| compound | symmetry | functional | remark | result |
|---|---|---|---|---|
| R-3m Sr3P2O8(0001) on C2/c CaAl4O7(100) | - | r2SCAN+rVV10 | - | W_sep 1.15 J/m^2; shortest film–substrate distance 2.33 Å; interface dipole (ID) -1.22 eV |
| Li₆CuB₄O₁₀ | No. 2 | r²SCAN | - | ratio of bulk to shear moduli (K/G) 1.92; longitudinal elastic wave velocity (vl) 6.67 km s⁻¹; transverse sound velocity 3.70 km s⁻¹; mean acoustic wave velocity 4.12 km s⁻¹; Debye temperature 580 K; minimum lattice contribution to the thermal conductivity 1.7 W/m·K |
| SrAgSb | No. 194 | r2SCAN+rVV10 | - | mn* parallel to the (001) plane 0.20 m_0; me* along c 1.1 m_0 |
| AlIn3 | P63/mmc | vdW-DF-C09 | doubtful: the cell and its end members may not have kept one structure | enthalpy of mixing ΔH_mix with respect to pure P63/mmc aluminum and P63/mmc indium 102.5 meV/atom |
| Mo₄SiO₈ | No. 216 | r²SCAN | - | mass density 6.41 g/cm3; formation energy with respect to competing phases 175 meV/atom; cohesive energy Ec 5.82 eV atom⁻¹ |
| amorphous As22Ge21Se51S6 | - | r²SCAN | a learned potential made the glass | static dielectric constant 11.813 |
| Sc₃Bi₂Te | No. 139 | the Boltzmann equation for a metal (on r2SCAN's electron-phonon coupling, with PBEsol's spin-orbit correction) | - | electron λ_mfp (300 K, r2SCAN, any SOC correction applied) 8.0 nm; phonon contribution to the electrical resistivity at 300 K at the r2SCAN level, with any spin-orbit coupling (SOC) correction included 31.30 μΩ·cm; r2SCAN resistivity of a square wire of width 8 nm at 300 K, including any spin-orbit correction 44.1 μΩ·cm; Drude relaxation time at 300 K (r2SCAN, with any spin-orbit correction) 13.4 fs; resistivity along the most resistive direction divided by that along the least resistive (r²SCAN, any spin-orbit correction included) 1.17; phonon-limited resistivity at 300 K along the most conductive direction (r2SCAN, with any spin-orbit correction) 28.25 μΩ·cm |
| CaZr₄O₉ | No. 12 | r²SCAN | - | modulus of elasticity in shear 58.5 GPa; Young's modulus 156 GPa; lateral contraction ratio ν 0.33; mass density 5.24 g/cm3; K 151 GPa; universal anisotropy 1.3 |